DFT results

- GaSe2 (space group P-1, No. 2): r2SCAN+rVV10 total spin moment per formula unit 0.00 μB
- zinc silicon diphosphide (space group Pna21, No. 33): r2SCAN meta-GGA net moment per formula unit 0.00 μB
- CaIrZn3 (space group Pnma, No. 62): r2SCAN meta-GGA total magnetic moment 0.00 μB/formula unit
- La2MgNiO6 (space group P21/c, No. 14): DFT (PBE) net magnetic moment 0.00 μB per formula unit
- Ba2Cu2RhF12 (space group P-1): r2SCAN meta-GGA total spin moment 0.00 μB per formula unit
- ZrOF2·6H2O (space group P2/m, No. 10): r2SCAN+rVV10 total spin moment 0.00 μB per formula unit
- Ta8Sn (space group P-3m1, No. 164): r2SCAN meta-GGA net moment 0.00 μB/formula unit
- calcite-type manganese(II) carbonate: DFT-LDA (remark: not the ground state) total spin moment 5.0 μB/formula unit
- Mn3ZnGe2 (space group P6/mmm, No. 191): r2SCAN meta-GGA (remark: another spin order may be lower) magnetic moment 8.40 μB per formula unit
- MnCo7 (space group P-6m2, No. 187): BLYP (remark: doubtful) magnetic moment per formula unit 6.02 μB
- Ta3S4 (space group P-3m1, No. 164): r2SCAN+rVV10 net magnetic moment 0.00 μB/formula unit
- CaMgSc2O5 (space group Cmcm, No. 63): r2SCAN meta-GGA magnetic moment 0.00 μB/formula unit
- MoPNSe3 (space group P-1, No. 2): r2SCAN+rVV10 net magnetic moment 0.00 μB per formula unit
- Ca2CoF7 (space group Pnma): r2SCAN+U total spin moment 0.00 μB/formula unit
- SrSn4As5 (space group R-3m, No. 166): r2SCAN meta-GGA net magnetic moment 0.00 μB per formula unit
- Ag4BeGe2S7 (space group Cc, No. 9): HSE06 hybrid DFT net moment per formula unit 0.00 μB
- Cu2FeO3 (space group Cmc21, No. 36): r2SCAN meta-GGA magnetic moment 0.00 μB/formula unit
- MoNi2Cu (space group Pmmn, No. 59): r2SCAN meta-GGA total magnetic moment per formula unit 0.00 μB
- FeC2N2S2 (space group C2/m, No. 12): BEEF-vdW (remark: not the ground state) total magnetic moment per formula unit 4.00 μB
- TiTaMo (space group P4/nmm): r2SCAN meta-GGA (remark: the magnetic order is undecided) magnetic moment 0.00 μB per formula unit
- Al3AsSe2S (space group Amm2, No. 38): r2SCAN+rVV10 net magnetic moment 0.00 μB per formula unit
- Sc6WO12 (space group R-3): r2SCAN meta-GGA net moment per formula unit 0.00 μB
- MnHf4S8 (space group F-43m): r2SCAN+rVV10 magnetic moment per formula unit 0.00 μB
- Y2RuSi (space group Amm2, No. 38): r2SCAN meta-GGA total spin moment 0.00 μB/formula unit